Simulation summary

Calculations on AgBa3O6Pd in R-3c, No. 167 with r²SCAN yield a net spin moment of 0.1 μ_B/atom.

With LDA+SOC, we obtain for MnPt3 in Pm-3m, No. 221 (at the lattice parameters of MnFe3) a net spin moment of 1.0 μ_B/atom. In experiments on unstrained MnPt3 (Cu3Au type, Pm-3m), the saturation moment per atom is 1.03 μB (77 K).

Calculations on La3PtSn3 in C2/m, No. 12 with r²SCAN yield a net spin moment of 0.1 μ_B/atom.

With PBEsol+SOC, we obtain for BeMnSe2 in P-4m2, No. 115 (up-up-down spin configuration) a net spin moment of 0.4 μ_B/atom.